First-principles data

According to r²SCAN with HSE06 band edges, Sc vacancy in Ba2ScO3F (I4mm) has a zero-phonon line for electron capture in charge state -2 of 3.12 eV, a Franck–Condon relaxation energy on electron trapping by the -2 charge state of 0.75 eV, a ⟨ħω⟩ (e⁻ capture, initial q = -2) of 32 meV, a lower-bound Huang-Rhys factor for capture of an electron by the defect with charge -2 of 23.6, a classical activation energy for non-radiative electron capture by a centre of charge -2 of 1.88 eV and a luminescence peak if a centre of charge -2 captures an electron radiatively of 2.37 eV.
At the r²SCAN with HSE06 band edges level, a N dopant on an O site (NO) in mullite-type Bi2Al4O9 (site 4g at 0.14 0.07 0) (remark: further charges may be stable) shows a zero-phonon line for electron capture in charge state 0 of 2.38 eV, a Franck–Condon relaxation energy on electron trapping by the 0 charge state of 0.99 eV, a ⟨ħω⟩ (e⁻ capture, initial q = 0) of 61 meV, a lower-bound Huang-Rhys factor for capture of an electron by the defect with charge 0 of 16.4, a classical activation energy for non-radiative electron capture by a centre of charge 0 of 0.48 eV and a luminescence peak if a centre of charge 0 captures an electron radiatively of 1.38 eV.
According to r²SCAN+rVV10 with HSE06 band edges, a Te-on-Zn antisite (TeZn) in tetragonal Zn3BeTe4 (I-42m) (site 2a at 0 0 0) has a zero-phonon line (ZPL) for hole capture at q = -1 of 1.45 eV, a Franck-Condon shift dFC for capture of a hole by a center of charge -1 of 0.71 eV, an average phonon energy ⟨ħω⟩ for hole trapping at a defect of charge -1 of 12 meV, a lower limit on the Huang–Rhys factor for hole capture by a center of charge -1 of 60.2, a classical hole capture barrier from the configuration coordinate diagram (initial charge -1) of 0.19 eV and a free-to-bound emission peak (radiative hole capture, initial q = -1) of 0.74 eV.
According to r²SCAN with HSE06 band edges, a Si dopant on a N site (SiN) in monoclinic La(CN2)Cl (P2_1/m) (site 2e at 0.57 0.25 0.84) has a zero-phonon line (ZPL) for hole capture at q = -1 of 2.59 eV, a Franck-Condon shift dFC for capture of a hole by a center of charge -1 of 0.59 eV, an average phonon energy ⟨ħω⟩ for hole trapping at a defect of charge -1 of 96 meV, a classical hole capture barrier from the configuration coordinate diagram (initial charge -1) of 1.69 eV, a free-to-bound emission peak (radiative hole capture, initial q = -1) of 2.00 eV and a spectral width of the emission at T = 300 K (h⁺ capture, initial q = -1) of 0.58 eV.
According to r²SCAN+rVV10 with HSE06 band edges, a Se-on-Zn antisite (SeZn) in tetragonal ordered Cd0.5Zn0.5Se (P-4m2) (remark: further charges may be stable) has a zero-phonon line for electron capture in charge state +1 of 1.39 eV, a Franck–Condon relaxation energy on electron trapping by the +1 charge state of 0.50 eV, a ⟨ħω⟩ (e⁻ capture, initial q = +1) of 19 meV, a lower-bound Huang-Rhys factor for capture of an electron by the defect with charge +1 of 26.0, a classical activation energy for non-radiative electron capture by a centre of charge +1 of 0.40 eV and a luminescence peak if a centre of charge +1 captures an electron radiatively of 0.89 eV.
At the HSE level, a W dopant on a Pb site (WPb) in rhombohedral PZT 50/50 (R3m) (site 3a at 0 0 0.5) shows a zero-phonon line (ZPL) for hole capture at q = +3 of 2.34 eV, a Franck-Condon shift dFC for capture of a hole by a center of charge +3 of 1.03 eV, an average phonon energy ⟨ħω⟩ for hole trapping at a defect of charge +3 of 72 meV, a lower limit on the Huang–Rhys factor for hole capture by a center of charge +3 of 14.2, a classical hole capture barrier from the configuration coordinate diagram (initial charge +3) of 0.42 eV and a free-to-bound emission peak (radiative hole capture, initial q = +3) of 1.31 eV.
At the r²SCAN with HSE06 band edges level, Ga on Ti's site in Ti2O(PO4)2 (P-1) (site 2i at 0.14 0.38 0.31) (remark: further charges may be stable) shows a zero-phonon line for electron capture in charge state 0 of 3.12 eV, a Franck–Condon relaxation energy on electron trapping by the 0 charge state of 1.68 eV, a ⟨ħω⟩ (e⁻ capture, initial q = 0) of 66 meV, a lower-bound Huang-Rhys factor for capture of an electron by the defect with charge 0 of 25.5, a classical activation energy for non-radiative electron capture by a centre of charge 0 of 0.31 eV and a luminescence peak if a centre of charge 0 captures an electron radiatively of 1.44 eV.
At the r²SCAN with HSE06 band edges level, a Ho dopant on a Sr site (HoSr) in tetragonal strontium gallium tantalate (I4/m) (remark: further charges may be stable) shows a zero-phonon line (ZPL) for hole capture at q = 0 of 4.68 eV, a Franck-Condon shift dFC for capture of a hole by a center of charge 0 of 1.04 eV, an average phonon energy ⟨ħω⟩ for hole trapping at a defect of charge 0 of 75 meV, a lower limit on the Huang–Rhys factor for hole capture by a center of charge 0 of 13.9, a classical hole capture barrier from the configuration coordinate diagram (initial charge 0) of 3.16 eV and a free-to-bound emission peak (radiative hole capture, initial q = 0) of 3.63 eV.
At the r²SCAN with HSE06 band edges level, a Fe dopant on a Ta site (Fe(Ta)) in tetragonal Ta9VO25 (I-4) (site 8g at 0.12 0.68 1.0) (remark: further charges may be stable) shows a zero-phonon line for electron capture in charge state -1 of 2.49 eV, a Franck–Condon relaxation energy on electron trapping by the -1 charge state of 1.16 eV, a ⟨ħω⟩ (e⁻ capture, initial q = -1) of 95 meV, a lower-bound Huang-Rhys factor for capture of an electron by the defect with charge -1 of 12.2, a classical activation energy for non-radiative electron capture by a centre of charge -1 of 0.38 eV and a luminescence peak if a centre of charge -1 captures an electron radiatively of 1.33 eV.
At the r²SCAN with HSE06 band edges level, a N dopant on an O site (NO) in tetragonal BaLa2ZnO5 (I4/mcm) (site 16l at 0.15 0.65 0.37) (remark: further charges may be stable) shows a zero-phonon line for electron capture in charge state 0 of 2.90 eV, a Franck–Condon relaxation energy on electron trapping by the 0 charge state of 0.90 eV, a ⟨ħω⟩ (e⁻ capture, initial q = 0) of 52 meV, a lower-bound Huang-Rhys factor for capture of an electron by the defect with charge 0 of 17.1, a classical activation energy for non-radiative electron capture by a centre of charge 0 of 1.12 eV and a luminescence peak if a centre of charge 0 captures an electron radiatively of 2.00 eV.
At the r²SCAN with HSE06 band edges level, an O monovacancy (VO) in rhombohedral Li2TaNbO6 (R3) (site 9b at 0.05 0.34 0.78) (remark: further charges may be stable) shows a zero-phonon line (ZPL) for hole capture at q = +1 of 4.17 eV, a Franck-Condon shift dFC for capture of a hole by a center of charge +1 of 0.94 eV, an average phonon energy ⟨ħω⟩ for hole trapping at a defect of charge +1 of 62 meV, a lower limit on the Huang–Rhys factor for hole capture by a center of charge +1 of 15.1, a classical hole capture barrier from the configuration coordinate diagram (initial charge +1) of 2.80 eV and a free-to-bound emission peak (radiative hole capture, initial q = +1) of 3.24 eV.
According to HSE, a Cr dopant on a Hf site (CrHf) in tetragonal ordered Hf0.25Zr0.75O2 (I-42m) has a zero-phonon line for electron capture in charge state 0 of 3.50 eV, a Franck–Condon relaxation energy on electron trapping by the 0 charge state of 2.03 eV, a ⟨ħω⟩ (e⁻ capture, initial q = 0) of 61 meV, a lower-bound Huang-Rhys factor for capture of an electron by the defect with charge 0 of 33.4, a classical activation energy for non-radiative electron capture by a centre of charge 0 of 0.27 eV and a luminescence peak if a centre of charge 0 captures an electron radiatively of 1.47 eV.
According to r²SCAN with HSE06 band edges, N on O's site in Ba3ZnPtO6 (R-3c) has a zero-phonon line for electron capture in charge state 0 of 2.43 eV.
According to DD-RSH-CAM, a carbon atom occupying a dysprosium lattice site in C-type Dy2O3 (Wyckoff position 24d at (0.28, 0, 0.25)) has a zero-phonon line (ZPL) for hole capture at q = -2 of 6.31 eV, a Franck-Condon shift dFC for capture of a hole by a center of charge -2 of 1.68 eV, an average phonon energy ⟨ħω⟩ for hole trapping at a defect of charge -2 of 102 meV, a classical hole capture barrier from the configuration coordinate diagram (initial charge -2) of 3.19 eV, a free-to-bound emission peak (radiative hole capture, initial q = -2) of 4.63 eV and a spectral width of the emission at T = 300 K (h⁺ capture, initial q = -2) of 0.99 eV.
At the r²SCAN with HSE06 band edges level, a N dopant on an O site (N(O)) in orthorhombic Ca2BiVO6 (Cmc2_1) (site 4a at 0 0.05 0.32) shows a zero-phonon line for electron capture in charge state 0 of 3.34 eV, a Franck–Condon relaxation energy on electron trapping by the 0 charge state of 1.07 eV, a ⟨ħω⟩ (e⁻ capture, initial q = 0) of 69 meV, a lower-bound Huang-Rhys factor for capture of an electron by the defect with charge 0 of 15.4 and a luminescence peak if a centre of charge 0 captures an electron radiatively of 2.28 eV.
At the r²SCAN with HSE06 band edges level, a Ca monovacancy (VCa) in monoclinic ordered CaSe0.2S0.8 (C2/m) (site 2a at 0 0 0) shows a zero-phonon line for electron capture in charge state -1 of 2.54 eV, a Franck–Condon relaxation energy on electron trapping by the -1 charge state of 0.43 eV, a ⟨ħω⟩ (e⁻ capture, initial q = -1) of 30 meV, a lower-bound Huang-Rhys factor for capture of an electron by the defect with charge -1 of 14.5, a classical activation energy for non-radiative electron capture by a centre of charge -1 of 2.59 eV and a luminescence peak if a centre of charge -1 captures an electron radiatively of 2.11 eV.